DFT results

Compound	Space group	Theory	Cell volume [Å³]	Number of atoms in the cell
Ni$_{7}$Pt$_{5}$	P2, No. 3	r2SCAN	154.4	12